Simulation summary

Q: What does DFT (PBEsol) give for HfNb5Ta4(110) (space group P4/mmm) (9.3 Å film)?
A: The surface energy per unit area is 2.30 J/m².

Q: What does DFT (r2SCAN) give for the (110) surface of La2ZnO4 (space group Pnma)?
A: The surface energy per unit area is 0.80 J/m².

Q: What does DFT (PBEsol) give for Ni8Pt(100) (space group I4/mmm) (11.2 Å film)?
A: The surface energy per unit area is 2.58 J/m².

Q: What does DFT (r2SCAN) give for the (11-20) surface of ScRh2In (space group P63/mmc)?
A: The surface energy per unit area is 1.45 J/m².